Simulation summary

## a-Si<sub>0.64</sub>Ca<sub>0.36</sub>O<sub>1.02</sub>N<sub>0.42</sub>
r2SCAN+rVV10 results
remark: a learned potential made the glass; this method failed its lab check; its conductivities tend to be low
Allen-Feldman thermal conductivity (600 K): 1.04 W/(m K)

## Sr<sub>2</sub>MgBi<sub>2</sub> [Cmc2<sub>1</sub>], temperature: 600 K
r2SCAN+rVV10 results
lattice thermal conductivity within one 100 nm grain (a): 0.78 W/(m K)
lattice thermal conductivity within one 100 nm grain (b): 0.49 W/(m K)
lattice thermal conductivity within one 100 nm grain (c): 0.56 W/(m K)

## C<sub>11</sub>H<sub>15</sub>ClN<sub>4</sub>O [P-1]
r2SCAN+rVV10 results
distance to the next valence band: 0.00 eV

## Cs<sub>3</sub>Rb<sub>3</sub>TeSe<sub>5</sub> [P31m], superlattice period 1 + 1
N12-SX results
median energy of the optical transitions: 6.832 eV

## Zr4SnGeC2 [P-6m2]
r2SCAN meta-GGA results
bulk modulus: 146 GPa

## a-SrO–SiO<sub>2</sub>–Ta<sub>2</sub>O<sub>5</sub> (53.2 mol% SrO, 40.4 mol% SiO<sub>2</sub>, 6.4 mol% Ta<sub>2</sub>O<sub>5</sub>)
a learned potential results
density: 4.280 g/cm³
number density: 65.236 atoms/nm³
mean coordination of the cations: 5.706

## Sc3Fe4P4 [Immm]
r2SCAN meta-GGA results
elastic constant (C44): 87.5 GPa
elastic constant (C55): 102 GPa
elastic constant (C66): 92.3 GPa

## CsCu<sub>3</sub>O<sub>2</sub> [P-3m1]
HSE06 hybrid DFT results
computed least direct gap: 2.94 eV
computed band gap with spin-orbit coupling: 2.77 eV

## Y<sub>2</sub>Mn<sub>2</sub>Si<sub>2</sub>C [C2/m]
r2SCAN meta-GGA results
elastic constant (C44): 99.2 GPa
elastic constant (C55): 77.9 GPa
elastic constant (C66): 73.3 GPa
elastic constant (C15): 13.8 GPa
elastic constant (C25): 3.4 GPa
elastic constant (C35): -16.0 GPa

## Ca<sub>2</sub>Sn<sub>3</sub> [P4/mbm]
r2SCAN meta-GGA results
absorption of a small sphere in water (400 to 700 nm): 14 μm²/μm³
absorption of a small sphere in water (700 to 1350 nm): 7.3 μm²/μm³

## BaPd<sub>2</sub>In [R-3m]
r2SCAN meta-GGA results
permittivity at 633 nm (ε1): -2.0
permittivity at 633 nm (ε2): 7.3

## AgMgSn2Se4 [P2/m]
r2SCAN meta-GGA results
reflectance (450 nm): 42 %
reflectance (550 nm): 35 %
reflectance (633 nm): 34 %
reflectance (650 nm): 34 %

## ScV<sub>6</sub>Ga<sub>6</sub> [Immm]
r2SCAN meta-GGA results
resistivity times mean free path along worst axis: 31.0 ×10⁻¹⁶ Ω m²
spin polarisation of current: 6 %

## Fe<sub>3</sub>Sb(PO<sub>4</sub>)<sub>4</sub> [Pm]
r2SCAN+U results
nearest neighbours (P–O): 1.50 Å
nearest neighbours (Fe–O): 1.91 Å
nearest neighbours (Sb–O): 2.07 Å

## PrOs4B4 [P42/n], (110) surface, ending in half a plane of Pr over B
r2SCAN meta-GGA results
work function: 3.14 eV

## Ti<sub>2</sub>FePdCu<sub>2</sub>Al<sub>2</sub> [P-4m2]
r2SCAN meta-GGA results
formation energy: -0.45 eV/atom

## CsLiCeTe<sub>3</sub> [P2<sub>1</sub>/m]
r2SCAN+rVV10 results
electron mass (along b): 31 m_e

## Hf<sub>2</sub>VFe<sub>5</sub>B<sub>2</sub> [P4/mbm]
r2SCAN meta-GGA results
shear modulus: 154 GPa
Young's modulus: 381 GPa
Poisson ratio: 0.24
density: 10.5 g/cm³
hydrostatic bulk modulus: 239 GPa

## Sr<sub>2</sub>Pt<sub>6</sub>SiAs [R-3m]
r2SCAN meta-GGA results
absorption of a small sphere in water (400 to 700 nm): 18 μm²/μm³
absorption of a small sphere in water (700 to 1350 nm): 6.6 μm²/μm³

## Sc<sub>5</sub>Pt<sub>2</sub>As [I4/mcm]
r2SCAN meta-GGA results
electrons per atom (filled shells, As 4p): 4.1
band centre from the Fermi level (filled shells, As 4p): -3.48 eV

## K<sub>4</sub>U<sub>3</sub>PuS<sub>8</sub> [R-3m]
r2SCAN+rVV10 results
electrons per atom (filled shells, K 3p): 6.0
band centre from the Fermi level (filled shells, K 3p): -15.07 eV
electrons per atom (filled shells, U 6d): 2.1
electrons per atom (filled shells, U 5f): 3.1
band centre from the Fermi level (filled shells, U 5f): -0.82 eV
electrons per atom (filled shells, Pu 6d): 2.0

## CaAuAl [Pnma]
r2SCAN meta-GGA results
mean phonon frequency (Ca): 171 cm-1
mean phonon frequency (Au): 78 cm-1
mean phonon frequency (Al): 225 cm-1

## EuNiSn<sub>3</sub> [I4mm]
GGA-PBEsol results
density of states within about 0.2 eV of the Fermi level: 0.585 states/eV per atom
spin polarisation near the Fermi level: 42.24 %
largest spin moment on one atom: 6.566 μB

## rhombohedral LaAlO<sub>3</sub>(11-20)/monoclinic InTaO<sub>4</sub>(110) heterointerface
r2SCAN+rVV10 with HSE06 band edges results
valence offset (film less substrate): 0.84 eV
conduction offset (film less substrate): 0.73 eV